Task: estimate the r2SCAN result for MgIrF6 in No. 148.
Answer: isochoric heat capacity (50 K) 28.8 J/(mol K), isochoric heat capacity (100 K) 75.2 J/(mol K), isochoric heat capacity (200 K) 135.2 J/(mol K), isochoric heat capacity (298 K) 163.2 J/(mol K), isochoric heat capacity (600 K) 188.8 J/(mol K) and isochoric heat capacity (1000 K) 195.2 J/(mol K)

Q: What does r2SCAN give for La3ScO in No. 221?
A: The lowest optical phonon at the zone centre (negative if imaginary) is 85.77 cm⁻¹, the mean linear thermal expansion coefficient at 300 K is 10.48 10⁻⁶/K, the mean Grüneisen parameter at 300 K is 1.215, the heat capacity at constant pressure at 300 K is 123.25 J/(mol K) and the entropy at 298.15 K is 200.60 J/(mol K).

Task: estimate the r2SCAN result for Cu51La49 amorphous alloy (remark: a learned potential made the glass).
Answer: states at Fermi level 0.88 per eV per atom and bare Sommerfeld coefficient 2.5 ×10⁻⁴ k_B/K per atom

Q: What does r2SCAN give for ThCr2Si2-type LaCo2P2?
A: The isochoric heat capacity (50 K) is 25.0 J/(mol K), the isochoric heat capacity (100 K) is 60.0 J/(mol K), the isochoric heat capacity (200 K) is 97.5 J/(mol K), the isochoric heat capacity (298 K) is 110.5 J/(mol K), the isochoric heat capacity (600 K) is 121.0 J/(mol K) and the isochoric heat capacity (1000 K) is 123.5 J/(mol K).

Q: What does r2SCAN give for CaZnSn in No. 62?
A: The energy above hull is 23 meV/atom, the cohesive energy is 2.84 eV/atom, the states at Fermi level is 0.18 per eV per atom, the unenhanced Sommerfeld coefficient is 1.26 mJ/(mol K²), the density is 5.22 g/cm³ and the formation energy with spin-orbit coupling is -0.568 eV/atom.

Q: What does r2SCAN give for Na2Al(OH)4Cl in No. 129?
A: The vibrational entropy (50 K) is 16 J/(mol K), the vibrational entropy (100 K) is 61 J/(mol K), the vibrational entropy (200 K) is 149 J/(mol K), the vibrational entropy (298 K) is 218 J/(mol K), the vibrational entropy (600 K) is 371 J/(mol K) and the vibrational entropy (1000 K) is 499 J/(mol K).

Task: estimate the r2SCAN result for ZnSc4Se2S in No. 10.
Answer: energy above hull 73 meV/atom, cohesive energy 4.70 eV/atom, states at Fermi level 0.36 per eV per atom, unenhanced Sommerfeld coefficient 6.72 mJ/(mol K²) and density 4.58 g/cm³

Task: estimate the r2SCAN+rVV10 result for Mg4Te3Se in No. 115.
Answer: vibrational entropy (50 K) 48.8 J/(mol K), vibrational entropy (100 K) 115.2 J/(mol K), vibrational entropy (200 K) 220.0 J/(mol K), vibrational entropy (298 K) 291.2 J/(mol K), vibrational entropy (600 K) 425.6 J/(mol K) and vibrational entropy (1000 K) 526.4 J/(mol K)

Q: What does r2SCAN give for Zr3Ni7P4 in No. 12?
A: The energy above hull is 0.0 meV/atom, the cohesive energy is 5.48 eV/atom, the states at Fermi level is 0.47 per eV per atom, the unenhanced Sommerfeld coefficient is 15.5 mJ/(mol K²) and the density is 7.50 g/cm³.

Task: estimate the r2SCAN result for HfNi2B4 in No. 71.
Answer: energy above hull 106 meV/atom, cohesive energy 6.27 eV/atom, states at Fermi level 0.40 per eV per atom, unenhanced Sommerfeld coefficient 6.65 mJ/(mol K²), density 9.03 g/cm³ and formation energy with spin-orbit coupling -0.494 eV/atom

Task: estimate the r2SCAN+rVV10 result for a-Si0.8Al0.2O0.8N0.74 (remark: a learned potential made the glass).
Answer: vibrational entropy at 300 K 1.41 k_B per atom and zero-point energy 106 meV/atom

Task: estimate the PBEsol+DMFT result for Sr2RuS4 in No. 139.
Answer: electronic heat capacity coefficient γ 13.916 mJ/(mol K²)